Tl5Te3 (I4/mcm, #140) | r2SCAN+rVV10 | reflectance (450 nm): 55 % | reflectance (550 nm): 52 % | reflectance (633 nm): 47 % | reflectance (650 nm): 46 %
Sc2ZrZn5 (I4/mmm, #139) | r²SCAN | reflectance (450 nm): 49 % | reflectance (550 nm): 52 % | reflectance (633 nm): 53 % | reflectance (650 nm): 53 %
Sc4Cu2In5 (P2/m) | r²SCAN | reflectance (450 nm): 46 % | reflectance (550 nm): 52 % | reflectance (633 nm): 55 % | reflectance (650 nm): 56 %
SrIrGa3 (Cmcm, #63) | r²SCAN | reflectance (450 nm): 50 % | reflectance (550 nm): 58 % | reflectance (633 nm): 61 % | reflectance (650 nm): 60 %
U2RuGa8 (P4/mmm, #123) | r²SCAN | reflectance (450 nm): 55 % | reflectance (550 nm): 55 % | reflectance (633 nm): 55 % | reflectance (650 nm): 55 %
Sr3MgIr8 (R3m, #160) | r²SCAN | reflectance (450 nm): 66 % | reflectance (550 nm): 70 % | reflectance (633 nm): 71 % | reflectance (650 nm): 71 %
Sr12Cu6In (Im-3) | r²SCAN | reflectance (450 nm): 47 % | reflectance (550 nm): 59 % | reflectance (633 nm): 57 % | reflectance (650 nm): 54 %
La2PtAgGe4 (Amm2, #38) | r²SCAN | reflectance (450 nm): 49 % | reflectance (550 nm): 51 % | reflectance (633 nm): 54 % | reflectance (650 nm): 54 %
ErPdIn (P-62m, #189) | r²SCAN | reflectance (450 nm): 50 % | reflectance (550 nm): 46 % | reflectance (633 nm): 50 % | reflectance (650 nm): 52 %
La3Ir2Zn4 (C2/m) | r²SCAN | reflectance (450 nm): 51 % | reflectance (550 nm): 48 % | reflectance (633 nm): 53 % | reflectance (650 nm): 55 %
Sr2CaMg5 (I4/mmm, #139) | r²SCAN | reflectance (450 nm): 66 % | reflectance (550 nm): 67 % | reflectance (633 nm): 66 % | reflectance (650 nm): 67 %
Sr2YPt9 (R-3m) | r²SCAN | reflectance (450 nm): 55 % | reflectance (550 nm): 59 % | reflectance (633 nm): 62 % | reflectance (650 nm): 63 %